With HSE06 hybrid DFT, we obtain for the In-Na pair (In$_{Si}$–Na$_{i}$) in Si (remark: shallow levels aren't counted) a q (only stable state) of 0 e.
Calculations on the Sb-O pair (Sb$_{Ge}$–O$_{i}$) in Ge with HSE06 hybrid DFT (remark: shallow levels aren't counted) yield a q (only stable state) of 1 e.
Calculations on As on Si's site next to C on Si's site in 4H-SiC (P63mc) with HSE06 hybrid DFT (remark: shallow levels aren't counted) yield a q (only stable state) of 1 e.
With HSE06 hybrid DFT, we obtain for the Ga-vacancy pair (Ga$_{Sn}$–V$_{Sn}$) in alpha-SnO (remark: shallow levels aren't counted) a q (only stable state) of -1 e.
With HSE06 hybrid DFT, we obtain for Sb on Ge's site in rutile GeO2 (P42/mnm) (remark: shallow levels aren't counted) a q (only stable state) of 1 e.
With HSE06 hybrid DFT, we obtain for the Ga-Sn pair (Ga$_{Zn}$–Sn$_{Ga}$) in InGaZnO$_{4}$ (P2/m, no. 10) (an ordered alloy) (remark: shallow levels aren't counted) a q (only stable state) of 2 e.